At the Meep, on r2SCAN with the gap of HSE06 level, SnGaInCdN4 (space group Pc) shows a wire-grid extinction ratio at 193 nm of 42.1 dB and a wire-grid transmittance at 193 nm of 27 %.
According to DFT (r2SCAN), SnNi2Y4Ge4 (space group C2/m) has an interband ε2 (0.5 eV) of 57, an interband ε2 (0.75 eV) of 36, an interband ε2 (1 eV) of 34, an interband ε2 (1.25 eV) of 30, an interband ε2 (1.5 eV) of 25 and an interband ε2 (2 eV) of 20.
At the DFT (r2SCAN) level, SnPdRhLa (space group P-3m1) shows a unscreened plasma energy of free electrons of 4.56 eV, a least unscreened plasma energy over polarisations of 3.07 eV, a lowest plasmon of 11.87 eV, a plasmonic quality −ε1/ε2 at 633 nm of 0.07, a sunlight absorbed by an opaque piece of 43 % and a daylight through a 10 nm film of 35 %.
According to DFT-LDA, Al2CS (space group P-4m2) has a hole mass (harmonic mean over directions) of 0.457 m_e.